| Formula | Symmetry | Functional | Volume [Å³/atom] |
|---|---|---|---|
| ZrNi3Ga2 | P63/mmc | r2SCAN | 14 |